crystal & symmetry & case & theory & volume [Å³ per atom] \\
\hline
BiSbSTe$_2$ & Cm & -1% uniaxial strain along [010] & PET-OMAD-S+D3(BJ) (machine-learned potential) & 27.9 \\